Computed values

Compound, Symmetry, Case, Theory, S at carrier concentration 1e+18 cm⁻³ and T = 900 K [μV/K], S at carrier concentration 1e+19 cm⁻³ and T = 900 K [μV/K], S at carrier concentration 1e+20 cm⁻³ and T = 900 K [μV/K], S at carrier concentration 1e+21 cm⁻³ and T = 900 K [μV/K]
O6Se2Ti, "P21/c, No. 14", electron carriers, r2SCAN + spin-orbit coupling, -796, -598, -399, -201